YAgZrF8 (C2/c, monoclinic) | HSE | cell volume V (44 atoms): 569.4 Å³
Cr(PO4)F (P-1, triclinic) | r²SCAN+U | unit cell volume (14 atoms): 161.8 Å³
MnFe3Ni2 (C2/m, monoclinic) | GGA-PBEsol (remark: doubtful) | volume of the conventional unit cell: 255.6 Å³ | number of formula units Z: 4
BS (Fmm2) | vdW-DF3-opt1 | volume of the conventional unit cell: 220.1 Å³ | number of atoms in the cell: 16
ZrSe2 (P-3m1, trigonal) | DFT-LDA | cell volume: 70.16 Å³ | number of formula units Z: 1
LiSbSe2 (Pnnm, orthorhombic) | r²SCAN+rVV10 | volume of the conventional unit cell: 184.5 Å³ | number of formula units Z: 2
R8 Si (R-3, rhombohedral) | PET-MAD-S 1.6 (machine-learned potential) | conventional cell volume (hexagonal axes): 436.6 Å³ | number of atoms in the cell: 24 | volume per atom: 18.19 Å³
LaNiAl (C2/m, monoclinic) | GGA-PBEsol | volume of the unit cell: 241.9 Å³ | number of formula units Z: 4
zinc-blende SiGe (F-43m, cubic) | GGA-PBE | conventional cell volume: 176.5 Å³ | number of atoms in the cell: 8
L12 NbZn3 (Pm-3m, cubic) | HISS | unit cell volume: 59.85 Å³ | number of atoms in the cell: 4 | volume per atom: 14.96 Å³
CuHgSeCl (Pmc21, orthorhombic) | r²SCAN+D4 | cell volume (Z = 4): 385.4 Å³
TiNb2WP4 (Pmm2, orthorhombic) | HISS | unit cell volume (Z = 1): 119.4 Å³ | volume per atom: 14.93 Å³
Ta3C2 (P63/mmc) | PET-MAD-S 1.6 (machine-learned potential) | volume of the unit cell (10 atoms): 133.2 Å³ | volume per atom: 13.32 Å³
Pb2SnSe3 (I4/mmm, tetragonal) | rSCAN | volume of the conventional unit cell (12 atoms): 343.1 Å³
Cd2AlIn3Se8 (R-3m) | r²SCAN | unit cell volume (hexagonal axes, 42 atoms): 1082 Å³ | volume per atom: 25.76 Å³
Mn2AlC2 (Cmmm, orthorhombic) | MACE-MPA-0 (machine-learned potential) (remark: doubtful: it relaxed to a cell whose proportions differ from the given one's by over 8%) | unit cell volume (Z = 2): 85.82 Å³
In2CuGeO5 (P3m1, trigonal) | rev-vdW-DF2 | cell volume V: 113.3 Å³ | number of formula units Z: 1
Sr2HfVC2N2 (P63/mmc, hexagonal) | r²SCAN | cell volume V: 221.9 Å³ | number of atoms in the cell: 16
GaAsS3 (Cmc21) | HSE06+D3 | unit cell volume: 377.4 Å³ | number of formula units Z: 4
Ba7TiTa8O16N8 (Pm, monoclinic) | r²SCAN | unit cell volume: 564.8 Å³ | number of atoms in the cell: 40
K3SbS4 (Cmc21) | PET-OMat-S+D3(BJ) (machine-learned potential) | unit cell volume (32 atoms): 901.7 Å³ | volume per atom: 28.18 Å³
cubic perovskite PbTiO3 | PET-MAD-S 1.6 (machine-learned potential) | volume of the unit cell: 60.90 Å³ | number of formula units Z: 1
InSnO3 (P-31m, trigonal) | GGA-PBEsol | unit-cell volume (10 atoms): 171.5 Å³
HfBe2 (P63/mmc, hexagonal) | r²SCAN | volume of the unit cell: 78.30 Å³ | number of atoms in the cell: 6
Li3AsSe4 (P-43m, cubic) | SCAN+rVV10 | cell volume: 186.6 Å³ | number of atoms in the cell: 8
Li2PdH2 (I4/mmm) | vdW-DF-cx | unit cell volume (10 atoms): 97.90 Å³ | volume per atom: 9.790 Å³
Ti3Sn (Cmcm, orthorhombic) | r²SCAN | unit cell volume: 284.9 Å³ | number of formula units Z: 4
MgYAuGa (F-43m, cubic) | rSCAN | unit cell volume (16 atoms): 325.1 Å³ | volume per atom: 20.32 Å³
C20H14P2O2 (P-1, triclinic) | r²SCAN+D3(BJ) (remark: doubtful: the cell isn't fully relaxed) | unit cell volume: 773.0 Å³ | number of formula units Z: 2 | volume per atom: 10.17 Å³
HfTi2Ge (Cmcm, orthorhombic) | r²SCAN | cell volume (16 atoms): 282.6 Å³
TiMo3N4 (P-6m2, hexagonal) | GGA-PBE | unit cell volume: 80.11 Å³ | number of formula units Z: 1
TiNiGe (Pnma) | PET-OMAD-S (machine-learned potential) | unit-cell volume (Z = 4): 161.8 Å³ | volume per atom: 13.49 Å³